Computed values

Compound, Space group, Method, Remark, Result
Li2MnVSe4, "P2/m, No. 10", r²SCAN, -, net moment 6.0 μB/formula unit
Na2Co2Si2O7, "Ama2, No. 40", PBE+U, -, net magnetic moment 0.00 μB per formula unit
MnAu5, Pmmn, BEEF-vdW, other calculations of this phase find no net moment, total magnetic moment 4.29 μB/formula unit
LaCuSbAs, "P4/nmm, No. 129", GGA-PBEsol, -, total spin moment 0.00 μB/formula unit
NiPt, "P2, No. 3", LDA, -, total magnetization 0.97 μB per formula unit
AlGeSe, P-3m1, r2SCAN+rVV10, -, total magnetic moment per formula unit 0.00 μB
CaMnO3 (calcium manganate), "Cmcm, No. 63", PBEsol+SOC, other calculations of this phase find no net moment, total spin moment per formula unit 3.00 μB
Co3Ni, "P-6m2, No. 187", vdW-DF-C09, -, net magnetic moment 5.43 μB/formula unit